First-principles data

Ti₃Zr₁₂PdPb₁₆O₄₈ (space group P1) by r2SCAN => conventional cell volume 1130 Å³, number of formula units Z 1
Ir₆CrSc (space group P4/mmm) by SevenNet-l3i5 (machine-learned potential) => unit cell volume 116.8 Å³, number of atoms in the cell 8
Sn₂CuSb₃ (space group Cm) by PET-OMat-S (machine-learned potential) => cell volume V 782.8 Å³, number of atoms in the cell 24, volume per atom 32.62 Å³
Co₅FeTi₇ (space group Cm) by PBEsol => unit cell volume (Z = 2) 336.1 Å³
In4Te (space group P-421c) by PBEsol => unit cell volume (Z = 2) 273.1 Å³
InCo₂Nb₂ (space group P4/mbm) by PBEsol => conventional cell volume 148.7 Å³, number of formula units Z 2, volume per atom 14.87 Å³
ZrHf (space group P6̄m2) by SevenNet-l3i5 (machine-learned potential) => volume of the conventional unit cell (2 atoms) 46.04 Å³
Mn₈Ti₂ZrHf (space group Cm) by r2SCAN => cell volume 369.4 Å³, number of formula units Z 2